First-principles data

DFT (PBEsol) gives hexagonal ScAl₃C₃ [P6₃/mmc, No. 194] a unit cell volume of 161.2 Å³ and a number of atoms in the cell of 14.

PET-MAD-S 1.6 (machine-learned potential) gives tetragonal SrBrI [P4/nmm, No. 129] a unit-cell volume of 209.1 Å³ and a number of formula units Z of 2.

r2SCAN meta-GGA predicts that Ti4MnC3 [P63/mmc] has a conventional cell volume of 192.5 Å³ and a number of atoms in the cell of 16.

r2SCAN meta-GGA gives monoclinic NbP₄O₁₂ [C2/c, No. 15] a cell volume V of 896.2 Å³ and a number of formula units Z of 4.

DFT (PBEsol) predicts that tetragonal AgNaZnSiTe₄ [I4̄, No. 82] has a volume of the conventional unit cell (16 atoms) of 491.8 Å³ and a volume per atom of 30.74 Å³.

r2SCAN meta-GGA gives cubic La₄RhIn₁₂ [Im3̄m, No. 229] a conventional cell volume of 877.2 Å³ and a number of atoms in the cell of 34.

revTPSS gives trigonal Sn₃STe₂ [P3̄m1, No. 164] a volume of the conventional unit cell of 173.1 Å³, a number of formula units Z of 1 and a volume per atom of 28.85 Å³.

DFT (PBE) predicts that Pt6GeSi2 [P-6] has a unit-cell volume of 136.4 Å³ and a number of formula units Z of 1.